DFT results

OsNbSb (space group #216)
functional: MACE-MPA-0 (machine-learned potential)
formation energy from the elements: -0.21 eV per atom

Fe4CaRaO7 (space group #9)
functional: r2SCAN+U
formation energy from the elements: -2.09 eV per atom

NaAgF6 (space group R-3)
functional: r2SCAN+rVV10
remark: doubtful: it includes the strain energy of another functional's geometry
formation energy from the elements: -1.47 eV per atom

SrPb2NdGaTi3O12 (space group P1)
functional: DFT-r2SCAN
formation energy from the elements: -2.85 eV per atom

Ti2Ni4P3 (space group Pm)
functional: r2SCAN+rVV10
formation energy from the elements: -0.94 eV per atom

HfGeSe3 (space group #62)
functional: r2SCAN+rVV10
formation energy from the elements: -1.01 eV per atom

InAuCa4 (space group #11)
functional: DFT-r2SCAN
formation energy from the elements: -0.51 eV per atom

Hf2VSe6 (space group #162)
functional: rVV10
formation energy from the elements: -1.02 eV per atom

Pt2CoAl3 (space group P4/mmm)
functional: RPA@PBEsol
remark: doubtful: it includes the strain energy of another functional's geometry
formation energy from the elements: -0.80 eV per atom

PdScAs (space group #62)
functional: DFT-r2SCAN
formation energy from the elements: -1.21 eV per atom

Cu(PF6)F (space group Imma)
functional: DFT-r2SCAN
formation energy from the elements: -2.46 eV per atom

SnCdCs2Te4 (space group #121)
functional: r2SCAN+rVV10
formation energy from the elements: -0.82 eV per atom

La2Zn6Ge3 (space group P-62m)
functional: DFT-r2SCAN
formation energy from the elements: -0.51 eV per atom

PdHf2 (space group #139)
functional: r2SCAN+rVV10
formation energy from the elements: -0.53 eV per atom

SnMg2 (space group #62)
functional: DFT-r2SCAN
formation energy from the elements: -0.18 eV per atom
lab value: SnMg2 (Fm-3m): formation enthalpy = -76.57 kJ/mol, or -0.2645 eV/atom

Ga2CuPd (space group #123)
functional: mBEEF
formation energy from the elements: -0.38 eV per atom

Sc4AgAu3 (space group R-3m)
functional: DFT-r2SCAN
formation energy from the elements: -0.72 eV per atom

FrTe2O6 (space group #166)
functional: DFT-r2SCAN
formation energy from the elements: -1.27 eV per atom

Rh3ScY2 (space group #65)
functional: DFT-r2SCAN
formation energy from the elements: -0.91 eV per atom

Al4Fe5 (space group #139)
functional: DFT-r2SCAN
formation energy from the elements: -0.17 eV per atom

Ag2Cu (space group #129)
functional: DFT-r2SCAN
formation energy from the elements: 0.05 eV per atom

MoAl6Cd4O16 (space group #217)
functional: DFT-r2SCAN
formation energy from the elements: -2.51 eV per atom

Ca2SiF8 (space group #12)
functional: DFT-r2SCAN
formation energy from the elements: -3.88 eV per atom

Al3Cu3Ni (space group #160)
functional: DFT-PBEsol
formation energy from the elements: -0.18 eV per atom